RhNi (No. 123); PET-OMAD-S (machine-learned potential); S(298.15 K): 58.58 J/(mol K)
Sc2O2Se (No. 164); GGA-PBEsol; S(298.15 K): 104.95 J/(mol K)
HfNbC2 (No. 123); PET-OMAD-S (machine-learned potential); S(298.15 K): 75.88 J/(mol K)
HfTiB4 (P6/mmm); PET-OMAD-S (machine-learned potential); S(298.15 K): 73.56 J/(mol K)